Computed values

[DFT-r2SCAN] PtAuGe3 [C2/m]: electrons per atom (filled shells, Pt 5d) = 8.9, band centre from the Fermi level (filled shells, Pt 5d) = -4.15 eV, electrons per atom (filled shells, Au 5d) = 9.5, band centre from the Fermi level (filled shells, Au 5d) = -5.19 eV, electrons per atom (filled shells, Ge 4s) = 1.6, band centre from the Fermi level (filled shells, Ge 4s) = -8.46 eV
[r2SCAN+rVV10 shifted to the HSE06 gap] cubic Cs2PaBr6 [Fm-3m]: refractive index at long wavelengths = 1.75, electronic permittivity = 3.07, refractive index at 589 nm = 1.78, Abbe number = 40, onset of direct absorption at 1 per μm = 4.41 eV, theoretical onset above band gap = 1.11 eV
[r2SCAN+rVV10] rhombohedral Ta7Cr6(10-11) surface [R-3m], 4.2 Å thick: work function = 4.0 eV
[HSE06 with spin–orbit coupling] cubic strontium hexafluorogermanate [Fm-3m], hole carriers (remark: The holes are so heavy that they may hop rather than move in bands, which the calculation assumes): highest power factor over relaxation time (300 K) = 20 ×10¹⁰ W/(m K² s), highest power factor over relaxation time (600 K) = 20 ×10¹⁰ W/(m K² s), highest power factor over relaxation time (900 K) = 17 ×10¹⁰ W/(m K² s)
[r2SCAN with HSE06 band edges] rhombohedral CaGa2As2 [R-3m], Te replacing As, at the allowed chemical potentials that minimize its formation energy: formation energy with Fermi level at valence band top (charge +1) = 1.68 eV, formation energy with Fermi level at valence band top (charge 0) = 2.07 eV, formation energy with Fermi level at valence band top (charge -1) = 2.58 eV
[r2SCAN with spin–orbit coupling] triclinic NaBrO2·3H2O [P-1], electron transport: Seebeck coefficient at 900 K (doping 1e+18 per cm³) = -753 μV/K, Seebeck coefficient at 900 K (doping 1e+19 per cm³) = -555 μV/K, Seebeck coefficient at 900 K (doping 1e+20 per cm³) = -357 μV/K, Seebeck coefficient at 900 K (doping 1e+21 per cm³) = -163 μV/K
[r2SCAN with HSE06's shift] amorphous Si–Ti–Nb–O (11.7 at.% Si, 10.1 at.% Ti, 9.8 at.% Nb and 68.3 at.% O) (remark: a learned potential made the glass): theoretical Tauc gap = 4.292 eV, refractive index at 633 nm = 1.987
[DFT-r2SCAN] tetragonal La2Pd4GaSb3 [P-4m2]: colour CIELAB (L*) = 73, colour CIELAB (a*) = -2, colour CIELAB (b*) = 6, colour CIELAB (C*) = 6
[r2SCAN+D3(BJ)] monoclinic Cd2Al8Sb2AsP5Se2 [Pm] (remark: doubtful: it includes the strain energy of another functional's geometry): energy of mixing from CdAl4SbAs3Se and CdAl4SbP3Se in the Pm structure = -0.161 meV/atom
[DFT-r2SCAN] hexagonal Cr3AlC2 [P6_3/mmc]: rms displacement along one axis at 0 K (Cr) = 0.039 Å, rms displacement along one axis at 0 K (Al) = 0.053 Å, rms displacement along one axis at 0 K (C) = 0.052 Å
[DFT-PBEsol] tetragonal Ti4N3(100) surface [I4/mmm], 8.4 Å thick: work function = 3.1 eV
[DFT-r2SCAN] V2MnIr2CuAl2 [P-4m2]: energy of formation = -0.5 eV per atom
[GW (G0W0@r2SCAN)] tetragonal K3In2Br5 [I4/mmm]: theoretical band gap = 3.1 eV
[DFT-r2SCAN] tetragonal La2FeTiPN3 [P4/nmm]: shear modulus = 71 GPa, Young's modulus = 176 GPa
[r2SCAN with HSE06 band edges] monoclinic ScVO2(SeO3)2 [P2_1/c], vanadium self-interstitial, at the allowed chemical potentials that minimize its formation energy: formation energy with Fermi level at valence band top (charge -1) = 7.74 eV
[DFT-r2SCAN] TbBS3 [Pna21]: elastic constant (C11) = 96.8 GPa, elastic constant (C12) = 50.0 GPa, elastic constant (C13) = 49.3 GPa, elastic constant (C22) = 74.6 GPa, elastic constant (C23) = 45.6 GPa, elastic constant (C33) = 103 GPa